The neutral Pb vacancy (site 6 of 7) in Pb7S3SeTe3 (space group Cm, monoclinic) (relative to the pure elements, supercell of 42 atoms) was studied in DFT-LDA (remark: doubtful: it includes the strain energy of another functional's geometry), where its formation energy equals 2.4 eV.

The neutral Mg vacancy (next to 1 Se and 3 Te) in Mg2Cd2SeTe3 (space group C2, monoclinic) (relative to the pure elements, supercell of 32 atoms) was studied in r2SCAN meta-GGA, where its formation energy equals 4.3 eV.

The neutral O vacancy in CaSnO3 (calcium tin oxide) (space group R-3, rhombohedral) (O-rich limit) was studied in r2SCAN meta-GGA, where its formation energy equals 4.8 eV.

Within HSE06 hybrid DFT, the neutral Fe vacancy in double perovskite Ca2FeSbO6 (relative to the pure elements, supercell of 40 atoms) (remark: not the ground state) is found to have a formation energy of 9.7 eV.